With r²SCAN+U, we obtain for Ba3Co2O8 (space group R-3m) a volume of the conventional unit cell (hexagonal axes, Z = 3) of 599.0 Å³. Calculations on tetragonal Ge2Ni2Y (space group I4/mmm) with HSE06 yield a volume of the conventional unit cell of 158.8 Å³ and a number of formula units Z of 2. With r2SCAN, we obtain for orthorhombic NiPdSn8 (space group C222) a volume of the conventional unit cell of 469.8 Å³, a number of atoms in the cell of 20 and a volume per atom of 23.49 Å³. With PBEsol, we obtain for orthorhombic Cu2MgS2SiTe2 (space group Pmn21) a volume of the conventional unit cell of 357.5 Å³ and a number of formula units Z of 2. With r2SCAN, we obtain for tetragonal Cr2O6Sn (space group P42/mnm) a volume of the conventional unit cell of 185.4 Å³, a number of atoms in the cell of 18 and a volume per atom of 10.30 Å³. With revPBE, we obtain for orthorhombic cobalt monoboride (space group Pnma) a volume of the conventional unit cell of 62.80 Å³, a number of atoms in the cell of 8 and a volume per atom of 7.850 Å³. Calculations on tetragonal N4WY4 (space group P4/nmm) with r2SCAN yield a volume of the conventional unit cell of 267.1 Å³, a number of atoms in the cell of 18 and a volume per atom of 14.84 Å³. With TPSS, we obtain for orthorhombic iron diselenide (remark: doubtful) a volume of the conventional unit cell (6 atoms) of 99.34 Å³.